At the r²SCAN level, Zr2RuGa3 [P63/mmc] shows a field gradient Vzz (Zr) of 2.50 ×10²¹ V/m², a field gradient's asymmetry (Zr) of 0.00, a quadrupole coupling size (Zr) of 10.6 MHz, a highest NQR line (Zr) of 3.19 MHz, a field gradient Vzz (Ru) of 4.82 ×10²¹ V/m² and a field gradient's asymmetry (Ru) of 0.00.

At the r2SCAN+U level, SrLaMnWO6 [I-4, #82] shows a field gradient Vzz (W) of 3.11 ×10²¹ V/m² and a field gradient's asymmetry (W) of 0.00.

At the r²SCAN level, Hf4C2SbAs [P-6m2] shows a field gradient Vzz (As) of -1.72 ×10²¹ V/m², a field gradient's asymmetry (As) of 0.00, a quadrupole coupling size (As) of 12.9 MHz and a highest NQR line (As) of 6.45 MHz.

At the r²SCAN level, Y2Rh5InGe2 [P4/mbm, #127] shows a field gradient Vzz (Ge) of -3.77 ×10²¹ V/m², a field gradient's asymmetry (Ge) of 0.25, a quadrupole coupling size (Ge) of 17.9 MHz and a highest NQR line (Ge) of 2.96 MHz.

According to r2SCAN+rVV10, KIn5I6 [C2/m, #12] has a field gradient Vzz (K) of 0.014 ×10²¹ V/m², a field gradient's asymmetry (K) of 0.50, a quadrupole coupling size (K) of 0.020 MHz and a highest NQR line (K) of 0.010 MHz.

According to r²SCAN, Zn2GeS4 [I-42m, #121] has a field gradient Vzz (Zn) of 0.66 ×10²¹ V/m², a field gradient's asymmetry (Zn) of 0.00, a quadrupole coupling size (Zn) of 1.96 MHz, a highest NQR line (Zn) of 0.587 MHz, a field gradient Vzz (Ge) of 0.17 ×10²¹ V/m² and a field gradient's asymmetry (Ge) of 0.00.

According to r²SCAN, CaCuBN [P4/nmm] has a field gradient Vzz (Ca) of 0.94 ×10²¹ V/m², a field gradient's asymmetry (Ca) of 0.00, a quadrupole coupling size (Ca) of 0.930 MHz, a highest NQR line (Ca) of 0.199 MHz, a field gradient Vzz (Cu) of -0.97 ×10²¹ V/m² and a field gradient's asymmetry (Cu) of 0.00.

According to r2SCAN+rVV10, Rb2GaAlTe4 [Fddd, #70] has a field gradient Vzz (Rb) of 2.27 ×10²¹ V/m², a field gradient's asymmetry (Rb) of 0.86, a quadrupole coupling size (Rb) of 7.32 MHz, a highest NQR line (Rb) of 4.08 MHz, a field gradient Vzz (Ga) of -0.51 ×10²¹ V/m² and a field gradient's asymmetry (Ga) of 0.27.

According to r²SCAN, CeCdPa2O8 [I-4m2, #119] has a field gradient Vzz (Ce) of 3.64 ×10²¹ V/m², a field gradient's asymmetry (Ce) of 0.00, a field gradient Vzz (Cd) of 0.44 ×10²¹ V/m², a field gradient's asymmetry (Cd) of 0.00, a field gradient Vzz (O) of 0.24 ×10²¹ V/m² and a field gradient's asymmetry (O) of 0.33.

According to r²SCAN, CaLaAgS3 [Pnma, #62] has a field gradient Vzz (Ag) of 1.09 ×10²¹ V/m², a field gradient's asymmetry (Ag) of 0.69, a field gradient Vzz (Ca) of 1.68 ×10²¹ V/m², a field gradient's asymmetry (Ca) of 0.55, a quadrupole coupling size (Ca) of 1.65 MHz and a highest NQR line (Ca) of 0.343 MHz.

According to r²SCAN, LaCuO3 [P4/mbm, #127] has a field gradient Vzz (La) of 13.1 ×10²¹ V/m², a field gradient's asymmetry (La) of 0.08, a quadrupole coupling size (La) of 65.4 MHz, a highest NQR line (La) of 14.0 MHz, a field gradient Vzz (Cu) of 0.03 ×10²¹ V/m² and a field gradient's asymmetry (Cu) of 0.00.

At the r²SCAN level, CsWAsO6 [Ima2, #46] shows a field gradient Vzz (Cs) of 3.22 ×10²¹ V/m², a field gradient's asymmetry (Cs) of 0.61, a quadrupole coupling size (Cs) of 0.267 MHz, a highest NQR line (Cs) of 0.055 MHz, a field gradient Vzz (W) of 21.5 ×10²¹ V/m² and a field gradient's asymmetry (W) of 0.97.

At the r²SCAN level, ordered ZnGa2.25Al2.75 [Cmmm, #65] shows a field gradient Vzz (Zn) of -1.73 ×10²¹ V/m², a field gradient's asymmetry (Zn) of 0.52, a quadrupole coupling size (Zn) of 5.11 MHz and a highest NQR line (Zn) of 1.46 MHz.

According to r²SCAN, CaNb2O6 [C2/m, #12] has a field gradient Vzz (Ca) of 3.14 ×10²¹ V/m², a field gradient's asymmetry (Ca) of 0.07, a quadrupole coupling size (Ca) of 3.10 MHz, a highest NQR line (Ca) of 0.663 MHz, a field gradient Vzz (Nb) of -4.22 ×10²¹ V/m² and a field gradient's asymmetry (Nb) of 0.68.

According to r²SCAN, BaPd2BiAs [P21/m, #11] has a field gradient Vzz (Ba) of -4.32 ×10²¹ V/m², a field gradient's asymmetry (Ba) of 0.32, a quadrupole coupling size (Ba) of 24.6 MHz, a highest NQR line (Ba) of 12.5 MHz, a field gradient Vzz (Bi) of 24.7 ×10²¹ V/m² and a field gradient's asymmetry (Bi) of 0.18.

According to r²SCAN, Mg5InAl [C2/c, #15] has a field gradient Vzz (In) of 13.9 ×10²¹ V/m², a field gradient's asymmetry (In) of 0.36, a quadrupole coupling size (In) of 259 MHz, a highest NQR line (In) of 42.8 MHz, a field gradient Vzz (Al) of 2.82 ×10²¹ V/m² and a field gradient's asymmetry (Al) of 0.20.